First-principles data

r²SCAN+rVV10 run on rock-salt SnSb in Fm-3m finished: unit cell volume = 227.4 Å³, number of formula units Z = 4, volume per atom = 28.43 Å³
MS1 run on barium zincate in Cmcm, orthorhombic finished: unit-cell volume = 251.9 Å³, number of formula units Z = 4, volume per atom = 15.74 Å³
DFT-PBEsol run on NiRuSi4 in R-3m, rhombohedral finished: unit cell volume (hexagonal axes, Z = 3) = 250.3 Å³
PET-MAD-S 1.6 (machine-learned potential) run on Sc4IrAg2Zn in R-3m finished: unit cell volume (hexagonal axes) = 447.8 Å³, number of formula units Z = 3
r²SCAN+rVV10 run on Cu2AgSe2 in P2_1/m, monoclinic finished: unit-cell volume (10 atoms) = 185.4 Å³
DFT-r2SCAN run on Co2Fe15Nd2 in R-3m, rhombohedral finished: unit cell volume (hexagonal axes) = 800.9 Å³, number of formula units Z = 3, volume per atom = 14.05 Å³
DFT-PBEsol run on Mg2GeSe4 in Fd-3m finished: unit cell volume (56 atoms) = 1280 Å³, volume per atom = 22.85 Å³
DFT-PBEsol run on HgCd6Se3Te4 in R3m, rhombohedral finished: unit-cell volume (hexagonal axes) = 1326 Å³, number of formula units Z = 3
DFT-PBEsol run on Ca2NbO4 in I4/mmm finished: cell volume (Z = 2) = 186.3 Å³, volume per atom = 13.31 Å³
MACE-MPA-0 (machine-learned potential) run on MAX-phase InZr2N finished: unit cell volume = 140.4 Å³, number of atoms in the cell = 8
N12 run on Sn4SeS3 in Pm, monoclinic finished: cell volume V = 197.7 Å³, number of formula units Z = 1
DFT-r2SCAN run on MnGe2O5 in P-1, triclinic (remark: not the ground state) finished: cell volume (Z = 2) = 171.2 Å³
DFT-PBEsol run on Sc2BiFeO6 in Cm finished: conventional cell volume = 338.9 Å³, number of atoms in the cell = 20
PET-OMAD-S (machine-learned potential) run on cubic tungsten trioxide finished: conventional cell volume = 55.13 Å³, number of formula units Z = 1
PET-OMAD-S (machine-learned potential) run on HfTiSb in P-62m finished: unit cell volume (9 atoms) = 176.7 Å³
r²SCAN+rVV10 run on tristrontium tungstate in R-3, rhombohedral finished: cell volume V (hexagonal axes) = 951.0 Å³, number of atoms in the cell = 60